Computed values

1. GaGeLaRu2 (I4mm): DFT-PBEsol formation energy -0.55 eV per atom
2. Ca2MgSi2Sr (P2_1/c), periodic 2/2 multilayer: DFT-PBE formation energy -0.38 eV per atom
3. LiZrCd2 (Fm-3m): DFT (r2SCAN) formation energy -0.10 eV per atom
4. LaMgPdHg (Cmc21): DFT-PBE formation energy -0.62 eV per atom